First-principles data

Ba3Zn2P4 (space group C2/m) was studied in r2SCAN+rVV10, where its elastic stiffness C44 equals 39.6 GPa, its elastic stiffness C55 equals 33.5 GPa, its elastic stiffness C66 equals 29.1 GPa, its elastic stiffness C15 equals 4.3 GPa, its elastic stiffness C25 equals 1.7 GPa and its elastic stiffness C35 equals 4.5 GPa. Within r2SCAN meta-GGA, europium(II) hydride (EuH2) (space group Pnma, orthorhombic) is found to have an elastic stiffness C11 of 77.3 GPa, an elastic stiffness C12 of 22.0 GPa, an elastic stiffness C13 of 22.2 GPa, an elastic stiffness C22 of 88.1 GPa, an elastic stiffness C23 of 29.9 GPa and an elastic stiffness C33 of 93.4 GPa. TmPdGa2 (space group Cmcm, orthorhombic) was studied in r2SCAN meta-GGA, where its elastic stiffness C11 equals 195 GPa, its elastic stiffness C12 equals 69.3 GPa, its elastic stiffness C13 equals 100 GPa, its elastic stiffness C22 equals 197 GPa, its elastic stiffness C23 equals 66.0 GPa and its elastic stiffness C33 equals 155 GPa. La2Pt4GaAl (space group P-3m1) was studied in r2SCAN meta-GGA, where its elastic stiffness C11 equals 189 GPa, its elastic stiffness C12 equals 102 GPa, its elastic stiffness C13 equals 76.8 GPa, its elastic stiffness C33 equals 129 GPa, its elastic stiffness C44 equals 31.0 GPa and its elastic stiffness C14 equals 1.6 GPa. TcAl4 (space group Cm, monoclinic) was studied in r2SCAN meta-GGA, where its elastic stiffness C44 equals 82.1 GPa, its elastic stiffness C55 equals 71.4 GPa, its elastic stiffness C66 equals 77.1 GPa, its elastic stiffness C15 equals 19.7 GPa, its elastic stiffness C25 equals -11.5 GPa and its elastic stiffness C35 equals 24.0 GPa. BaCa2(PO4)2 (space group R-3) was studied in r2SCAN meta-GGA, where its elastic stiffness C11 equals 143 GPa, its elastic stiffness C12 equals 68.5 GPa, its elastic stiffness C13 equals 58.1 GPa, its elastic stiffness C33 equals 140 GPa, its elastic stiffness C44 equals 44.7 GPa and its elastic stiffness C14 equals -25.9 GPa. Within r2SCAN+U, Mn5Sn(PO4)6 (space group P1) is found to have an elastic stiffness C24 of -2.2 GPa, an elastic stiffness C25 of 1.9 GPa, an elastic stiffness C26 of -0.3 GPa, an elastic stiffness C34 of 16.4 GPa, an elastic stiffness C35 of 0.4 GPa and an elastic stiffness C36 of -2.2 GPa. Within r2SCAN meta-GGA, Th3Au4 (space group R-3) is found to have an elastic stiffness C15 of 0.5 GPa. Mg7Zn5 (space group C2/m, monoclinic) was studied in r2SCAN meta-GGA, where its elastic stiffness C46 equals 2.9 GPa. Within r2SCAN meta-GGA, Y4PdPt3 (space group Pm, monoclinic) is found to have an elastic stiffness C46 of -0.3 GPa. Within r2SCAN meta-GGA, MgRh3 (space group Imm2, orthorhombic) is found to have an elastic stiffness C11 of 359 GPa, an elastic stiffness C12 of 103 GPa, an elastic stiffness C13 of 135 GPa, an elastic stiffness C22 of 384 GPa, an elastic stiffness C23 of 138 GPa and an elastic stiffness C33 of 336 GPa. Dy3InN (space group Pm-3m) was studied in r2SCAN meta-GGA, where its elastic stiffness C11 equals 198 GPa, its elastic stiffness C12 equals 44.7 GPa and its elastic stiffness C44 equals 68.5 GPa. Na2HPO3·5H2O (space group Pmn21, orthorhombic) was studied in r2SCAN+rVV10 and r2SCAN, where its elastic stiffness C44 equals 17.9 GPa, its elastic stiffness C55 equals 7.9 GPa and its elastic stiffness C66 equals 9.1 GPa. UFe3B2 (space group P6/mmm, hexagonal) was studied in r2SCAN meta-GGA, where its elastic stiffness C11 equals 329 GPa, its elastic stiffness C12 equals 180 GPa, its elastic stiffness C13 equals 117 GPa, its elastic stiffness C33 equals 283 GPa and its elastic stiffness C44 equals 113 GPa. AuSeO3 (space group P-1) was studied in r2SCAN+rVV10, where its elastic stiffness C11 equals 70.1 GPa, its elastic stiffness C12 equals 14.6 GPa, its elastic stiffness C13 equals 18.2 GPa, its elastic stiffness C22 equals 30.9 GPa, its elastic stiffness C23 equals 15.4 GPa and its elastic stiffness C33 equals 41.7 GPa. Y3PdPt8 (space group R3m, rhombohedral) was studied in r2SCAN meta-GGA, where its elastic stiffness C11 equals 286 GPa, its elastic stiffness C12 equals 133 GPa, its elastic stiffness C13 equals 111 GPa, its elastic stiffness C33 equals 287 GPa, its elastic stiffness C44 equals 60.6 GPa and its elastic stiffness C14 equals -10.2 GPa. CaCu2O4 (space group Pbcm) was studied in r2SCAN meta-GGA, where its elastic stiffness C44 equals 78.2 GPa, its elastic stiffness C55 equals 34.9 GPa and its elastic stiffness C66 equals 29.6 GPa. Within r2SCAN+rVV10, SiAs (space group Cmc21) is found to have an elastic stiffness C44 of 15.4 GPa, an elastic stiffness C55 of 8.7 GPa and an elastic stiffness C66 of 36.7 GPa. Ni4FeS4 (space group I-42m, tetragonal) was studied in r2SCAN meta-GGA, where its elastic stiffness C11 equals 140 GPa, its elastic stiffness C12 equals 62.9 GPa, its elastic stiffness C13 equals 76.2 GPa, its elastic stiffness C33 equals 140 GPa, its elastic stiffness C44 equals 42.4 GPa and its elastic stiffness C66 equals 52.9 GPa. potassium tetracyanopalladate(II) (K2Pd(CN)4) (space group P21/c, monoclinic) was studied in r2SCAN meta-GGA, where its elastic stiffness C46 equals -1.9 GPa. Within r2SCAN meta-GGA, Y2Cu2SnGe (space group P3m1, trigonal) is found to have an elastic stiffness C11 of 176 GPa, an elastic stiffness C12 of 63.9 GPa, an elastic stiffness C13 of 57.5 GPa, an elastic stiffness C33 of 116 GPa, an elastic stiffness C44 of 71.1 GPa and an elastic stiffness C14 of 4.2 GPa. Within r2SCAN meta-GGA, Y3Co4Ga4 (space group I-43m, cubic) is found to have an elastic stiffness C11 of 147 GPa, an elastic stiffness C12 of 63.7 GPa and an elastic stiffness C44 of 36.2 GPa. Zr2Co12P7 (space group P-6, hexagonal) was studied in r2SCAN meta-GGA, where its elastic stiffness C11 equals 400 GPa, its elastic stiffness C12 equals 162 GPa, its elastic stiffness C13 equals 150 GPa, its elastic stiffness C33 equals 363 GPa and its elastic stiffness C44 equals 123 GPa. Sc3GaO (space group P63/mmc, hexagonal) was studied in r2SCAN meta-GGA, where its elastic stiffness C11 equals 196 GPa, its elastic stiffness C12 equals 44.0 GPa, its elastic stiffness C13 equals 38.0 GPa, its elastic stiffness C33 equals 199 GPa and its elastic stiffness C44 equals 42.3 GPa.